Formula	Space group	Case	Functional	Result
Sc₄Os₇Ge₆	Im-3m, no. 229	-	DFT-r2SCAN	elastic constant (C11) 345 GPa; elastic constant (C12) 127 GPa; elastic constant (C44) 80.7 GPa
Rb₄PdAs₂S₈	P-1, no. 2	-	r²SCAN with spin–orbit coupling	valence spin splitting 0.00 meV; valence spin splitting coefficient α 0.00 eV Å; conduction spin splitting 0.00 meV; conduction spin splitting coefficient α 0.00 eV Å
LaPt₂Sb₂	P4/nmm, no. 129	-	DFT-r2SCAN	mean interband ε2 from 800 to 2500 nm 32
SrCaMgAsP	Cmc2₁, no. 36	at 600 K	r²SCAN+rVV10	lattice thermal conductivity (a) 1.7 W/(m K); lattice thermal conductivity (b) 1.2 W/(m K); lattice thermal conductivity (c) 1.4 W/(m K)